Calculated properties

FrTe3Se (space group P-1) was studied in r2SCAN+rVV10, where its minimum Te–Se interatomic distance equals 2.61 Å, its dNN(Te–Te) equals 2.78 Å and its minimum Fr–Se interatomic distance equals 3.68 Å.
Within r2SCAN+rVV10, K2AgUSe4 (space group P2/m) is found to have a minimum U–Se interatomic distance of 2.69 Å, a minimum Ag–Se interatomic distance of 2.79 Å and a minimum K–Se interatomic distance of 3.21 Å.